EAM (force field) gives CuAuMg2 (Fm-3m, No. 225) (remark: without LO-TO splitting) a top zone-centre optical mode of 270 cm-1.
DFT-r2SCAN predicts that MnCd2Se3 (Cc, No. 9) has an average spin moment per Mn atom including induced moments of 4.93 Bohr magnetons.
DFT-r2SCAN predicts that V3Cr (P4/mmm) has a crystallographic density Dx of 6.690 g/cc, a mean NN distance of 2.530 Å, an a-axis length of 2.927 Å, a c lattice constant of 5.936 Å and a mean first-shell distance ⟨R⟩ for the V site of 2.704 Å.
DFT-HSE06 gives the vacancy–arsenic complex (VGe–AsSi) in zinc-blende Si0.5Ge0.5 (F-43m, No. 216) (ordered alloy) (remark: As_Si–v_Ge(-2) can rearrange into a lower defect; v_Ge(-3) can rearrange into a lower defect) a pairing energy (positive if bound) for n-type limit, EF = Ec of 1.75 eV.